crystal & symmetry & theory & result \\
\hline
C19H16N2 & P-1 & r²SCAN+rVV10 & electron effective mass for density of states calculations 3.7 m₀; conduction band effective density of states N_c at room temperature 1.8e+20 per cm³; spacing of the two lowest CBs 0.01 eV; effective hole mass 9.1 m₀; DOS effective mass m*_DOS (holes) 6.5 m₀; effective density of states for holes at room temperature 4.2e+20 per cm³ \\
ternary skutterudite Rh2Ge3Se3 & - & r²SCAN & electron effective mass for density of states calculations 4.2 m₀; conduction band effective density of states N_c at room temperature 2.2e+20 per cm³; spacing of the two lowest CBs 0.00 eV; effective hole mass 0.23 m₀; DOS effective mass m*_DOS (holes) 0.21 m₀; effective density of states for holes at room temperature 2.4e+18 per cm³ \\
La2MgSnO6 & R-3 & r²SCAN & electron effective mass for density of states calculations 1.6 m₀; conduction band effective density of states N_c at room temperature 5.2e+19 per cm³; spacing of the two lowest CBs 0.00 eV; effective hole mass 2.1 m₀; DOS effective mass m*_DOS (holes) 8.1 m₀; effective density of states for holes at room temperature 5.8e+20 per cm³ \\
low-temperature 4H-strontium manganite & - & r²SCAN+U & electron effective mass for density of states calculations 5.2 m₀; conduction band effective density of states N_c at room temperature 3e+20 per cm³; energy of the next same-spin conduction band above the lowest conduction band 0.00 eV; effective hole mass 2.1 m₀; DOS effective mass m*_DOS (holes) 2.0 m₀; effective density of states for holes at room temperature 6.8e+19 per cm³ \\
C20H30N4O10 & P-1 & r²SCAN+rVV10 & electron effective mass for density of states calculations 6.7 m₀; conduction band effective density of states N_c at room temperature 4.4e+20 per cm³; spacing of the two lowest CBs 0.01 eV; DOS effective mass m*_DOS (holes) 19 m₀; effective density of states for holes at room temperature 2e+21 per cm³; E(VB) − E(VB−1) 0.23 eV \\
ordered Cs0.5Rb0.5EuBi & P4mm & r²SCAN+rVV10 & electron effective mass for density of states calculations 0.51 m₀; conduction band effective density of states N_c at room temperature 9.1e+18 per cm³; energy of the next same-spin conduction band above the lowest conduction band 0.10 eV; energy separation to the opposite-spin conduction band minimum 0.00 eV; effective hole mass 49 m₀; DOS effective mass m*_DOS (holes) 36 m₀ \\
Fr3AgF4 & Immm & r²SCAN & electron effective mass for density of states calculations 0.48 m₀; conduction band effective density of states N_c at room temperature 8.4e+18 per cm³; spacing of the two lowest CBs 2.13 eV; DOS effective mass m*_DOS (holes) 25 m₀; effective density of states for holes at room temperature 3.2e+21 per cm³; E(VB) − E(VB−1) 1.19 eV \\
ordered Sr0.5Ca0.5RuO4 & P-3m1 & r²SCAN & electron effective mass for density of states calculations 7.6 m₀; conduction band effective density of states N_c at room temperature 5.2e+20 per cm³; energy of the next same-spin conduction band above the lowest conduction band 0.03 eV; effective hole mass 9.2 m₀; DOS effective mass m*_DOS (holes) 14 m₀; effective density of states for holes at room temperature 1.3e+21 per cm³ \\
CoCrO4H2 & P-3m1 & r²SCAN+U & electron effective mass for density of states calculations 9.6 m₀; conduction band effective density of states N_c at room temperature 7.4e+20 per cm³; energy of the next same-spin conduction band above the lowest conduction band 0.00 eV; effective hole mass 7.3 m₀; DOS effective mass m*_DOS (holes) 10 m₀; effective density of states for holes at room temperature 8.1e+20 per cm³ \\
CsTl2U3S8 & Cm & r²SCAN+rVV10 & electron effective mass for density of states calculations 5.1 m₀; conduction band effective density of states N_c at room temperature 2.9e+20 per cm³; energy of the next same-spin conduction band above the lowest conduction band 0.00 eV; energy separation to the opposite-spin conduction band minimum 1.00 eV; effective hole mass 8.2 m₀; DOS effective mass m*_DOS (holes) 7.4 m₀ \\
K3NbO(AsO4)2 & Pnma & r²SCAN & electron effective mass for density of states calculations 8.3 m₀; conduction band effective density of states N_c at room temperature 6e+20 per cm³; spacing of the two lowest CBs 0.00 eV; effective hole mass 25 m₀; DOS effective mass m*_DOS (holes) 17 m₀; effective density of states for holes at room temperature 1.8e+21 per cm³ \\
Ti2O(PO4)2 & P-1 & r²SCAN & electron effective mass for density of states calculations 13 m₀; conduction band effective density of states N_c at room temperature 1.2e+21 per cm³; spacing of the two lowest CBs 0.00 eV; effective hole mass 11 m₀; DOS effective mass m*_DOS (holes) 11 m₀; effective density of states for holes at room temperature 8.7e+20 per cm³ \\
lithium tantalum molybdenum oxide (LiTaMo2O6) & R3 & r²SCAN+U & electron effective mass for density of states calculations 9.2 m₀; conduction band effective density of states N_c at room temperature 7e+20 per cm³; energy of the next same-spin conduction band above the lowest conduction band 0.15 eV; effective hole mass 12 m₀; DOS effective mass m*_DOS (holes) 9.3 m₀; effective density of states for holes at room temperature 7.2e+20 per cm³ \\
RbCeTeSe & R3m & r²SCAN+rVV10 & electron effective mass for density of states calculations 19 m₀; conduction band effective density of states N_c at room temperature 2.1e+21 per cm³; energy of the next same-spin conduction band above the lowest conduction band 0.00 eV; DOS effective mass m*_DOS (holes) 26 m₀; effective density of states for holes at room temperature 3.4e+21 per cm³; valence-band separation E_v1 − E_v2 within the VBM spin channel 0.95 eV \\
Cd2ZnSe2S & Cmc21 & r²SCAN+rVV10 & electron effective mass for density of states calculations 0.13 m₀; conduction band effective density of states N_c at room temperature 1.2e+18 per cm³; spacing of the two lowest CBs 1.18 eV; effective hole mass 0.89 m₀; DOS effective mass m*_DOS (holes) 1.1 m₀; effective density of states for holes at room temperature 2.8e+19 per cm³ \\
Tl3Tm2SbS6 & C2/m & r²SCAN+rVV10 & electron effective mass for density of states calculations 0.39 m₀; conduction band effective density of states N_c at room temperature 6.2e+18 per cm³; spacing of the two lowest CBs 1.08 eV; effective hole mass 0.51 m₀; DOS effective mass m*_DOS (holes) 0.52 m₀; effective density of states for holes at room temperature 9.4e+18 per cm³ \\
calcium zinc fluoride (CaZn2F6) & P-31m & r²SCAN & electron effective mass for density of states calculations 0.55 m₀; conduction band effective density of states N_c at room temperature 1e+19 per cm³; spacing of the two lowest CBs 3.53 eV; effective hole mass 5.4 m₀; DOS effective mass m*_DOS (holes) 8.4 m₀; effective density of states for holes at room temperature 6.1e+20 per cm³ \\
manganese bismuth telluride & R-3m & r²SCAN+rVV10 & electron effective mass for density of states calculations 1.1 m₀; conduction band effective density of states N_c at room temperature 2.7e+19 per cm³; energy of the next same-spin conduction band above the lowest conduction band 0.22 eV; effective hole mass 0.65 m₀; DOS effective mass m*_DOS (holes) 0.69 m₀; effective density of states for holes at room temperature 1.4e+19 per cm³ \\
LaYH2I4 & P-6m2 & r²SCAN+rVV10 & electron effective mass for density of states calculations 2.7 m₀; conduction band effective density of states N_c at room temperature 1.1e+20 per cm³; spacing of the two lowest CBs 0.39 eV; effective hole mass 2.3 m₀; DOS effective mass m*_DOS (holes) 5.0 m₀; effective density of states for holes at room temperature 2.8e+20 per cm³ \\
cesium gallium telluride (Cs3GaTe3) & C2/m & r²SCAN+rVV10 & electron effective mass for density of states calculations 1.5 m₀; conduction band effective density of states N_c at room temperature 4.8e+19 per cm³; spacing of the two lowest CBs 0.53 eV; effective hole mass 2.9 m₀; DOS effective mass m*_DOS (holes) 3.1 m₀; effective density of states for holes at room temperature 1.3e+20 per cm³ \\
CsRb2TaPo4 & I-42m & r²SCAN+rVV10 & electron effective mass for density of states calculations 0.92 m₀; conduction band effective density of states N_c at room temperature 2.2e+19 per cm³; spacing of the two lowest CBs 0.00 eV; effective hole mass 0.86 m₀; DOS effective mass m*_DOS (holes) 0.79 m₀; effective density of states for holes at room temperature 1.8e+19 per cm³ \\
cesium manganese sulfide (Cs2Mn3S4) & Ibam & r²SCAN+rVV10 & electron effective mass for density of states calculations 4.2 m₀; conduction band effective density of states N_c at room temperature 2.1e+20 per cm³; energy of the next same-spin conduction band above the lowest conduction band 0.01 eV; effective hole mass 4.8 m₀; DOS effective mass m*_DOS (holes) 6.9 m₀; effective density of states for holes at room temperature 4.5e+20 per cm³ \\
La3IO8 & Cmcm & r²SCAN & electron effective mass for density of states calculations 1.0 m₀; conduction band effective density of states N_c at room temperature 2.7e+19 per cm³; spacing of the two lowest CBs 0.29 eV; effective hole mass 2.6 m₀; DOS effective mass m*_DOS (holes) 3.0 m₀; effective density of states for holes at room temperature 1.3e+20 per cm³ \\
rubidium gallium plutonium oxide (Rb2GaPu3O12) & C2/m & r²SCAN & electron effective mass for density of states calculations 2.9 m₀; conduction band effective density of states N_c at room temperature 1.2e+20 per cm³; energy of the next same-spin conduction band above the lowest conduction band 0.03 eV; energy separation to the opposite-spin conduction band minimum 0.31 eV; effective hole mass 20 m₀; DOS effective mass m*_DOS (holes) 10 m₀ \\
scheelite-type lithium yttrium molybdate & I-4 & r²SCAN & electron effective mass for density of states calculations 4.0 m₀; conduction band effective density of states N_c at room temperature 2e+20 per cm³; spacing of the two lowest CBs 0.28 eV; effective hole mass 3.2 m₀; DOS effective mass m*_DOS (holes) 6.8 m₀; effective density of states for holes at room temperature 4.4e+20 per cm³ \\
CdRuTeO6 & P-31c & r²SCAN & electron effective mass for density of states calculations 3.8 m₀; conduction band effective density of states N_c at room temperature 1.8e+20 per cm³; energy of the next same-spin conduction band above the lowest conduction band 0.38 eV; effective hole mass 3.5 m₀; DOS effective mass m*_DOS (holes) 12 m₀; effective density of states for holes at room temperature 1e+21 per cm³ \\
BaSrGeO4 & P212121 & r²SCAN & electron effective mass for density of states calculations 0.41 m₀; conduction band effective density of states N_c at room temperature 6.6e+18 per cm³; spacing of the two lowest CBs 0.95 eV; effective hole mass 5.8 m₀; DOS effective mass m*_DOS (holes) 8.5 m₀; effective density of states for holes at room temperature 6.2e+20 per cm³ \\
CaRhIrO6 & P-31c & r²SCAN & electron effective mass for density of states calculations 7.9 m₀; conduction band effective density of states N_c at room temperature 5.6e+20 per cm³; energy of the next same-spin conduction band above the lowest conduction band 0.00 eV; effective hole mass 5.9 m₀; DOS effective mass m*_DOS (holes) 8.2 m₀; effective density of states for holes at room temperature 5.9e+20 per cm³ \\
Ba2V3F12 & P-1 & r²SCAN+U & electron effective mass for density of states calculations 15 m₀; conduction band effective density of states N_c at room temperature 1.5e+21 per cm³; energy of the next same-spin conduction band above the lowest conduction band 0.11 eV; energy separation to the opposite-spin conduction band minimum 1.54 eV; effective hole mass 44 m₀; DOS effective mass m*_DOS (holes) 15 m₀ \\
Cs5ClF4 & C2/m & r²SCAN+rVV10 & electron effective mass for density of states calculations 0.55 m₀; conduction band effective density of states N_c at room temperature 1e+19 per cm³; spacing of the two lowest CBs 0.64 eV; effective hole mass 7.9 m₀; DOS effective mass m*_DOS (holes) 12 m₀; effective density of states for holes at room temperature 1e+21 per cm³ \\
Zn3MnSe4 & P-43m & r²SCAN & electron effective mass for density of states calculations 0.17 m₀; conduction band effective density of states N_c at room temperature 1.8e+18 per cm³; energy of the next same-spin conduction band above the lowest conduction band 0.57 eV; effective hole mass 0.69 m₀; DOS effective mass m*_DOS (holes) 2.8 m₀; effective density of states for holes at room temperature 1.2e+20 per cm³ \\
AgPbH2Cl8 & P-1 & r²SCAN+rVV10 & electron effective mass for density of states calculations 12 m₀; conduction band effective density of states N_c at room temperature 1.1e+21 per cm³; energy of the next same-spin conduction band above the lowest conduction band 0.64 eV; effective hole mass 8.6 m₀; DOS effective mass m*_DOS (holes) 12 m₀; effective density of states for holes at room temperature 1.1e+21 per cm³ \\